LuNi<sub>4</sub>P<sub>2</sub> [P4<sub>2</sub>/mnm, No. 136] by r2SCAN → Lu 5d projected DOS at the Fermi level (states/eV per Lu atom) 0.49, Lu 4f projected DOS at the Fermi level (states/eV per Lu atom) 0.004, Ni 3d projected DOS at the Fermi level (states/eV per Ni atom) 0.78, P 3p projected DOS at the Fermi level (states/eV per P atom) 0.36